Simulation summary

## Be2GeSiAs4 (I-4), Ge vacancy, in the growth that favours it most
r2SCAN with HSE06 band edges results
formation energy (E_F = E_g/2): 2.51 eV